Calculated properties

With HSE06, we obtain for DyCuPb in P4/nmm (remark: doubtful: the cells may be in different spin or electronic states, so their differences needn't come from the stated change; another spin order may be lower) a magnetic moment of 5.20 μB/formula unit.
With r2SCAN+U, we obtain for Ba<sub>2</sub>CoTeO<sub>6</sub> in C2/m a total magnetic moment per formula unit of 0.00 μB.
Calculations on VTaO<sub>4</sub> in Cmc2<sub>1</sub> with r2SCAN (remark: another spin order may be lower) yield a magnetic moment of 2.00 μB/formula unit.
Calculations on CuScS<sub>2</sub> in Pnma with r2SCAN yield a net magnetic moment of 0.00 μB/formula unit.
With HSE06, we obtain for CuIn<sub>8</sub>Ga<sub>7</sub>Al<sub>16</sub>O<sub>48</sub> in P2 (remark: the magnetic order is undecided) a total spin moment per formula unit of 2.00 μB.
Calculations on Nb<sub>4</sub>Fe<sub>5</sub>Ge<sub>3</sub> in C2/m with r2SCAN yield a total magnetic moment of 0.00 μB/formula unit.
With r2SCAN, we obtain for In<sub>6</sub>B in C2/m a magnetic moment per formula unit of 0.00 μB.
With r2SCAN, we obtain for HfCuGeAs in P4/nmm a total spin moment of 0.00 μB/formula unit.
With r2SCAN, we obtain for RbBeAmF6 in P21/m a magnetic moment of 0.00 μB per formula unit.
With r2SCAN, we obtain for CoSn2Si2 in Pmmn a net moment of 0.00 μB per formula unit.
With r2SCAN, we obtain for Ta<sub>4</sub>Pt<sub>5</sub>Ge<sub>5</sub> in I-4 a net moment of 0.00 μB per formula unit.
With rev-vdW-DF2, we obtain for Mn<sub>3</sub>O<sub>4</sub> in I4<sub>1</sub>/amd (remark: in its own antiferromagnetic order) a net magnetic moment per formula unit of 0.00 μB.
Calculations on ZnTiN<sub>2</sub> in P3m1 with r2SCAN yield a net moment per formula unit of 0.00 μB.
Calculations on Se<sub>2</sub>Cl<sub>2</sub> in Aea2 with r2SCAN+D4 yield a total magnetic moment per formula unit of 0.00 μB.
Calculations on Rh5CoNiB3 in Cm with PBE (remark: another spin order may be lower) yield a net magnetic moment per formula unit of 2.21 μB.
Calculations on NiSnO2(OH)2 in Pc with r2SCAN+rVV10 yield a total magnetic moment per formula unit of 0.00 μB.
With r2SCAN, we obtain for GeH<sub>2</sub>S<sub>3</sub> in Cc a magnetic moment of 0.00 μB per formula unit.
Calculations on KZr<sub>2</sub>O<sub>2</sub>N in P-3m1 with PBEsol yield a magnetic moment per formula unit of 0.00 μB.
With r2SCAN, we obtain for Lu2Se3 in Ia-3 a total magnetic moment of 0.00 μB per formula unit.
Calculations on VTe2 in R3m with LDA (remark: other calculations of this phase find no net moment) yield a total magnetic moment of 0.78 μB/formula unit.
Calculations on VPd<sub>5</sub>Te in P4/mmm with r2SCAN yield a total spin moment of 0.00 μB per formula unit.
Calculations on Ba<sub>3</sub>Rh<sub>3</sub>Al<sub>2</sub> in P-62m with vdW-DF3-opt2 yield a magnetic moment of 0.00 μB per formula unit.
Calculations on Sr<sub>2</sub>MgO<sub>2</sub>F<sub>2</sub> in I4/mmm with r2SCAN yield a total spin moment of 0.00 μB/formula unit.
Calculations on Ta2Mo5Co in Pmmm with r2SCAN (remark: another spin order may be lower) yield a net magnetic moment per formula unit of 1.69 μB.